Computed values

- ScAgNiGa [F$\bar{4}$3m]: RPA@r²SCAN energy relative to the P63mc phase 35.67 meV/atom